First-principles data

Compound	Space group	Functional	Result
CuPdVO6	P-421m	r2SCANh	unit cell volume 176.9 Å³; number of atoms in the cell 18
CdSnPSb	R3m, No. 160	GGA-PBEsol	unit cell volume (hexagonal axes) 353.2 Å³; number of atoms in the cell 12
GeScGaSe4	I-4m2, No. 119	PET-OMat-S (machine-learned potential)	unit cell volume (Z = 2) 325.8 Å³
Sc2MnAlC	P4/mmm, No. 123	r²SCAN	unit cell volume (5 atoms) 76.46 Å³; volume per atom 15.29 Å³
MgWSe4	P2/c, No. 13	AM05	unit cell volume 280.3 Å³; number of formula units Z 2; volume per atom 23.36 Å³
CaRu2GeP	Fmm2, No. 42	SCAN+rVV10	unit cell volume 333.8 Å³; number of formula units Z 4
Ba2CuTe3	P-6, No. 174	r²SCAN	unit cell volume (Z = 1) 291.6 Å³; volume per atom 48.59 Å³
Zr2PbSi3	C2/m, No. 12	GGA-PBE	unit cell volume 455.1 Å³; number of formula units Z 4